First-principles data

| crystal | space group | theory | remark | result |
|---|---|---|---|---|
| Bi<sub>3</sub>Sb<sub>3</sub>WO<sub>12</sub> | R3 | MACE-MPA-0 (machine-learned potential) | - | cell volume V (hexagonal axes, Z = 3) 933.5 Å³ |
| NbN | P-62m | DFT-r2SCAN | - | volume of the unit cell (Z = 3) 68.78 Å³ |
| NaHO | P4/nmm | HSE06+D3 | - | unit cell volume 62.96 Å³; number of atoms in the cell 6 |
| Zn4SeTe3 | Cmmm | PET-OMat-S (machine-learned potential) | - | conventional cell volume 369.8 Å³; number of formula units Z 2 |
| Li<sub>2</sub>ZrS<sub>3</sub> | C2/m | DFT-PBE | - | unit cell volume (24 atoms) 437.3 Å³; volume per atom 18.22 Å³ |
| Rb<sub>2</sub>IBr<sub>3</sub> | P4<sub>2</sub>/nmc | r2SCAN+rVV10 | - | unit cell volume 500.4 Å³; number of formula units Z 2; volume per atom 41.70 Å³ |
| Heusler Co<sub>2</sub>MnGa | Fm-3m | DFT-HSE06 | doubtful | unit-cell volume (16 atoms) 216.4 Å³ |
| Ag2ZnGeS2Se2 | Fmm2, orthorhombic | SevenNet-l3i5 (machine-learned potential) | - | volume of the unit cell 764.2 Å³; number of atoms in the cell 32 |
| CaCu<sub>2</sub>Al | R-3m | DFT-r2SCAN | - | volume of the unit cell (hexagonal axes) 231.2 Å³; number of formula units Z 3 |
| LiCd<sub>3</sub>Ti<sub>4</sub>Al<sub>4</sub>Ga<sub>4</sub> | Fmm2 | DFT-PBEsol | - | volume of the unit cell 1029 Å³; number of atoms in the cell 64; volume per atom 16.08 Å³ |
| AsSeBr | P63mc | PET-OMAD-S+D3(BJ) (machine-learned potential) | - | cell volume V (Z = 2) 142.1 Å³ |
| Li3AlH6 | R-3 | DFT-r2SCAN | - | unit-cell volume (hexagonal axes) 519.6 Å³; number of atoms in the cell 60 |